Computed values

Q: What does r²SCAN + SOC give for p-type conduction in tetragonal CuGaSnSe4 (copper gallium tin selenide) [I-4, #82] (remark: The undoped crystal's own electrons and holes change the coefficient by 10 μV/K or more up to 10¹⁹ per cm³ at 900 K, and the second set's often at heavier doping and lower temperature too. Those values hang on the gap, and on giving electrons and holes the same relaxation time. r2SCAN usually makes a gap too narrow. HSE06 gives these bands a gap of 1.31 eV)?
A: The thermoelectric power (TEP) at 900 K with doping of 1e+18 per cubic centimetre is 52 uV/K, the thermoelectric power (TEP) at 900 K with doping of 1e+19 per cubic centimetre is 530 uV/K, the thermoelectric power (TEP) at 900 K with doping of 1e+20 per cubic centimetre is 359 uV/K and the thermoelectric power (TEP) at 900 K with doping of 1e+21 per cubic centimetre is 179 uV/K.

Task: estimate the r²SCAN + SOC result for CB electrons in orthorhombic Bi2TeO6 [Cmce, #64].
Answer: thermoelectric power (TEP) at 900 K with doping of 1e+18 per cubic centimetre -547 uV/K, thermoelectric power (TEP) at 900 K with doping of 1e+19 per cubic centimetre -351 uV/K, thermoelectric power (TEP) at 900 K with doping of 1e+20 per cubic centimetre -172 uV/K and thermoelectric power (TEP) at 900 K with doping of 1e+21 per cubic centimetre -74 uV/K

Q: What does HSE06 + SOC give for CB electrons in Ruddlesden-Popper Ba3Zr2S7 [I4/mmm, #139]?
A: The thermoelectric power (TEP) at 900 K with doping of 1e+18 per cubic centimetre is -554 uV/K, the thermoelectric power (TEP) at 900 K with doping of 1e+19 per cubic centimetre is -358 uV/K and the thermoelectric power (TEP) at 900 K with doping of 1e+20 per cubic centimetre is -168 uV/K.

Task: estimate the HSE06 + SOC result for CB electrons in calcite-type aluminum orthoborate.
Answer: thermoelectric power (TEP) at 900 K with doping of 1e+18 per cubic centimetre -685 uV/K, thermoelectric power (TEP) at 900 K with doping of 1e+19 per cubic centimetre -487 uV/K, thermoelectric power (TEP) at 900 K with doping of 1e+20 per cubic centimetre -292 uV/K and thermoelectric power (TEP) at 900 K with doping of 1e+21 per cubic centimetre -119 uV/K

Task: estimate the r²SCAN + SOC result for CB electrons in orthorhombic Y2TeO6 [P212121, #19].
Answer: thermoelectric power (TEP) at 900 K with doping of 1e+18 per cubic centimetre -576 uV/K, thermoelectric power (TEP) at 900 K with doping of 1e+19 per cubic centimetre -378 uV/K and thermoelectric power (TEP) at 900 K with doping of 1e+20 per cubic centimetre -190 uV/K

Q: What does r²SCAN + SOC give for CB electrons in orthorhombic BaGa4O7 (barium gallium oxide) [Pmn21, #31]?
A: The thermoelectric power (TEP) at 900 K with doping of 1e+18 per cubic centimetre is -506 uV/K, the thermoelectric power (TEP) at 900 K with doping of 1e+19 per cubic centimetre is -310 uV/K and the thermoelectric power (TEP) at 900 K with doping of 1e+20 per cubic centimetre is -134 uV/K.

Task: estimate the r²SCAN + SOC result for CB electrons in rhombohedral Sc3GaO6 (scandium gallium oxide) [R-3, #148].
Answer: thermoelectric power (TEP) at 900 K with doping of 1e+18 per cubic centimetre -837 uV/K, thermoelectric power (TEP) at 900 K with doping of 1e+19 per cubic centimetre -639 uV/K, thermoelectric power (TEP) at 900 K with doping of 1e+20 per cubic centimetre -440 uV/K and thermoelectric power (TEP) at 900 K with doping of 1e+21 per cubic centimetre -244 uV/K

Task: estimate the HSE06 + SOC result for CB electrons in monoclinic InTeBr [P21/c, #14].
Answer: thermoelectric power (TEP) at 900 K with doping of 1e+18 per cubic centimetre -648 uV/K, thermoelectric power (TEP) at 900 K with doping of 1e+19 per cubic centimetre -450 uV/K, thermoelectric power (TEP) at 900 K with doping of 1e+20 per cubic centimetre -257 uV/K and thermoelectric power (TEP) at 900 K with doping of 1e+21 per cubic centimetre -94 uV/K